formula & space group & system & method & remark & result \\
\hline
Ge1 O8 Pb3 & R3̄ & - & PET-OMat-S (machine-learned potential) & - & lowest optical phonon frequency at Γ (imaginary shown as negative) 33.28 cm⁻¹ \\
non-crystalline WSiN (atomic ratio W:Si:N = 41:17:42) & - & - & r2SCAN meta-GGA & a learned potential made the glass & constant-volume specific heat (harmonic approximation, 100 K) 0.104 J g⁻¹ K⁻¹; constant-volume specific heat (harmonic approximation, 150 K) 0.145 J g⁻¹ K⁻¹; constant-volume specific heat (harmonic approximation, 200 K) 0.177 J g⁻¹ K⁻¹; constant-volume specific heat (harmonic approximation, 250 K) 0.201 J g⁻¹ K⁻¹; constant-volume specific heat (harmonic approximation, 300 K) 0.219 J g⁻¹ K⁻¹; constant-volume specific heat (harmonic approximation, 400 K) 0.243 J g⁻¹ K⁻¹ \\
Mn2 Ni9 Ta1 & P4/mmm & - & r2SCAN meta-GGA & - & spectral reflectance R(λ) at 450 nm 61 %; spectral reflectance R(λ) at 550 nm 59 %; spectral reflectance R(λ) at 633 nm 60 %; spectral reflectance R(λ) at 650 nm 59 % \\
Hf1 Mo1 Ta1 W1 & F4̄3m & - & DFT (PBEsol) & - & average volume per atom 17.0 Å³/atom \\
Ba4YSbSe8 & Cmmm & - & MACE-MPA-0 (machine-learned potential) & without LO-TO splitting & highest Γ-point phonon frequency 230 cm⁻¹ \\
orthorhombic BaTiO₃(010) deposited on trigonal SrMg₂As₂(0001) & - & - & r2SCAN+rVV10 & - & work of separation 0.96 J/m^2; shortest nearest-neighbour distance across the interface 1.95 Å; interface dipole potential -0.27 eV \\
Al1 Ba3 O4 & Pnma & - & r2SCAN meta-GGA & - & average Bader charge of Ba 1.39 e; average Bader charge of Al 2.52 e; average Bader charge of O -1.60 e \\
Al2 Ba1 N4 O4 Si3 & Cmc2₁ & (130) face, outermost layer AlON₂, subsurface Si & r2SCAN meta-GGA & - & out-of-plane displacement of outer oxygen atoms (positive away from the slab centre) -0.11 Å; out-of-plane displacement of outer aluminum atoms (positive away from the slab centre) -0.36 Å \\
Ca1 Fe1 Mn1 Si2 & I4̄m2 & (100) face, 3.8 Å thick film & DFT (PBEsol) & - & maximum atom-resolved spin moment 3.017 μ_B \\
Ag2 Ba1 Cl6 Cs2 & C2/m & - & r2SCAN+rVV10 & - & cesium 5p occupation number per atom 6.0; band center ε_5p − E_VBM of occupied Cs states -6.97 eV; silver 4d occupation number per atom 9.9; band center ε_4d − E_VBM of occupied Ag states -1.92 eV; barium 5p occupation number per atom 6.0; band center ε_5p − E_VBM of occupied Ba states -11.29 eV \\
baddeleyite-type hafnia & - & hafnium-site yttrium neighboring the lithium interstitial & HSE06 hybrid DFT & some electrons of Y_Hf–Li_i(-2) may be the host's own & (2-/0) CTL above the VBM 5.61 eV; (2-/0) CTL below the CBM 0.08 eV \\
Bi3 Gd1 O6 & P4̄2m & - & r2SCAN+rVV10 & - & average volume per atom 16.9 Å³/atom \\
tantalum borate & I4₁/a & - & r2SCAN meta-GGA & - & formation energy per atom -2.72 eV atom⁻¹ \\
SrRuIr2Ga4 & R-3m & Co substituting for Ru, 1 in 4 & r2SCAN+rVV10 & - & energy of substitution 0.35 eV \\
hexagonal Si₃N₄(0001) deposited on fluorite-type NiSi₂(111) & - & - & r2SCAN+rVV10 & this method missed its lab check & total (electronic + ionic) out-of-plane dielectric constant of the film 7.78 \\
Ba2 Pd1 Zn3 & Fmmm & - & r2SCAN meta-GGA & - & CIELAB lightness L* 84; a* (CIELAB colour) -1; CIELAB b* 11; chroma C* 11 \\